compound & space group & case & theory & remark & result \\
\hline
InIrB$_{2}$O$_{6}$ & No. 148 & (0001) surface plane, on: cation & DFT-r2SCAN & with the H2O split & E$_{ads}$ (H$_{2}$O, metal/metalloid ion site) -1.70 eV \\
SrMoO3 & C2/m & (021) surface & r2SCAN+U & with the H2O split & E$_{ads}$ (H$_{2}$O, metal/metalloid ion site) -1.62 eV; adsorption energy difference (CO minus H$_{2}$O) at a metal or metalloid cation site 0.65 eV \\